Q: What does r²SCAN give for SrCaF2 in R-3m?
A: The hull distance is 81 meV/atom, the cohesive energy (E_coh) is 4.51 eV per atom, the total DOS at the Fermi energy is 0.18 per eV per atom, the bare Sommerfeld coefficient is 1.72 mJ/(mol K²) and the density ρ is 2.99 g/cm^3.